Simulation summary

At the r²SCAN+rVV10 level, HITeTi [R3m] shows a layer strain upon isolation from the bulk of 0.0 %, a bulk layer spacing d of 7.38 Å and a minimum interlayer atom–atom distance of 4.12 Å.
At the PET-MAD-S 1.6 (machine-learned potential) level, the silver copper titanium telluride Ag$_{2}$Cu$_{2}$TiTe$_{4}$ [I$\bar{4}$2m] (-0.75% biaxial strain in the (001) plane) shows a lowest ω$_{opt}$(Γ) (< 0 if imaginary) of 42.85 cm-1.
At the r²SCAN level, intermetallic Sc$_{3}$CoNi [Pmmn] shows a C$_{11}$ of 141 GPa, a C$_{12}$ of 76.8 GPa, a C$_{13}$ of 71.9 GPa, a C$_{22}$ of 127 GPa, a C$_{23}$ of 44.1 GPa and a C$_{33}$ of 175 GPa.
According to r²SCAN+rVV10, C10H10Br4 [P21/c] has an avg. Bader vol. (C) of 9.7 Å3, an avg. Bader vol. (H) of 5.8 Å3 and an avg. Bader vol. (Br) of 34.6 Å3.
At the HSE level, arsenopyrite (AsFeS) shows a theoretical direct gap E$_{g}$^dir of 1.65 eV and a theoretical band gap in the presence of spin-orbit coupling of 1.26 eV. When it is measured, the band gap is 0.78 eV.
At the HSE level, intermetallic Ni$_{2}$AuCu$_{3}$ [P4/mmm] shows a lowest ω$_{opt}$(Γ) (< 0 if imaginary) of 93.08 cm-1.
According to PET-OMat-S (machine-learned potential), AlCu$_{2}$GeLa$_{2}$ [P$\bar{6}$m2] has a C$_{44}$ of 25.13 GPa, a ν$_{VRH}$ of 0.348, a speed of sound (longitudinal, polycrystalline) of 3.967 km s⁻¹, a polycrystalline transverse sound velocity of 1.917 km s⁻¹ and a θ$_{D}$^el of 226.0 K.
According to r²SCAN, CdMg4O5 [I4/mmm] has an average volume per atom of 10.3 Å³/atom.